Calculated properties

- TiCo4Cu (space group F-43m, No. 216): DFT (LDA) (remark: doubtful) magnetic moment per formula unit 3.59 μB
- Ga2SiSe (space group I-42d): DFT (r2SCAN) magnetic moment per formula unit 0.00 μB
- CoFe2O4 (space group Imma): r²SCAN+U magnetic moment per formula unit 3.00 μB
- ZrW31 (space group Fm-3m, No. 225): DFT (r2SCAN) magnetic moment per formula unit 0.00 μB
- MoPt6Zn (space group P4/mmm): DFT (r2SCAN) magnetic moment per formula unit 0.00 μB
- Na2Li3CoO4 (space group Pnnm, No. 58): r²SCAN+U magnetic moment per formula unit 0.00 μB
- Bi14WO24 (space group P1, No. 1): hybrid DFT (HSE06) magnetic moment per formula unit 0.00 μB
- pyrochlore silver antimonate: r²SCAN+rVV10 magnetic moment per formula unit 0.00 μB